DFT results

* Ge2Te3 [P-31m, No. 162]: vdW-DF-cx total spin moment 0.00 μB per formula unit
* ZrHf4C5 [I4/m, No. 87]: r²SCAN magnetic moment 0.00 μB/formula unit
* Zn4CoS5 [I-4]: r²SCAN net magnetic moment 0.00 μB per formula unit
* Cr3CaK4F12 [R-3, No. 148]: r2SCAN+rVV10 net magnetic moment 12.0 μB per formula unit
* Hf4CsO7N [Cm, No. 8]: r²SCAN magnetic moment 0.00 μB/formula unit
* CsCl-type RuZr: r²SCAN total magnetic moment per formula unit 0.00 μB
* Nb2YLaO8 [C2, No. 5]: r²SCAN total spin moment 0.00 μB per formula unit
* ZnHfTaN3 [R3m]: r2SCAN+rVV10 magnetic moment 0.00 μB/formula unit
* Mn2SrO4 [Cmmm, No. 65]: r²SCAN total magnetic moment 0.00 μB/formula unit
* BeLiN [P4/nmm, No. 129]: GGA-PBE total magnetic moment 0.00 μB/formula unit
* Cu2Ni5 [Immm, No. 71]: HSEsol magnetic moment 4.14 μB per formula unit
* GaV4Te8 [F-43m, No. 216]: LDA total magnetization per formula unit 5.95 Bohr magnetons
* EuLaLiTe3 [Cmcm, No. 63]: GGA-PBE net moment 7.00 μB/formula unit
* BaMo6S8 [R-3]: r²SCAN magnetic moment 1.92 μB/formula unit
* CaB5C2N2H3 [Cm, No. 8]: HSE06 total magnetic moment per formula unit 0.00 μB
* Ga3CuNd [I4mm, No. 107]: PBEsol+U (remark: other calculations of this phase find no net moment) total spin moment 3.09 μB per formula unit
* hollandite TiO2 [I4/m]: r²SCAN total magnetic moment 0.00 μB/formula unit
* Lu2Co3Si5 [Ibam]: r²SCAN net moment per formula unit 0.5 μB
* iron carbodiimide (FeCN2) [P63/mmc, No. 194]: GGA-PBEsol (remark: not the ground state) magnetic moment 3.73 μB/formula unit
* CuNi2Rh [Cmmm, No. 65]: LDA (remark: doubtful) total spin moment per formula unit 0.33 μB
* Sc4CsSe6 [Pmm2, No. 25]: r²SCAN magnetic moment per formula unit 0.00 μB
* Ce3Na5O8 [R-3m, No. 166]: r2SCAN+U magnetic moment 1.00 μB per formula unit
* PtCuAl [Pnma]: r²SCAN total spin moment per formula unit 0.00 μB
* SnRb [I41/acd, No. 142]: r²SCAN net magnetic moment 0.00 μB per formula unit
* Au3NaTe2 [P-3m1, No. 164]: HSE06 total spin moment 0.00 μB/formula unit
* FeZnTl2F7 [Imma, No. 74]: r²SCAN magnetic moment 0.00 μB/formula unit
* VCoK2Cl6 [R-3, No. 148]: r2SCAN+U magnetic moment per formula unit 6.0 μB
* CoSrAs [P213, No. 198]: r²SCAN total magnetization per formula unit 0.00 Bohr magnetons
* IrNiTh2 [P21/m, No. 11]: r²SCAN magnetic moment 0.00 μB per formula unit
* Mn2CoO3 [P-3m1, No. 164]: r2SCAN+U total spin moment 0.00 μB/formula unit
* K2H4FeS2O10 [P-1, No. 2]: PBEsol+U (remark: other calculations of this phase find no net moment) total magnetic moment 4.00 μB/formula unit
* MnNdGe [P4/nmm, No. 129]: r2SCAN+SOC (remark: not the ground state) total spin moment per formula unit 7.31 μB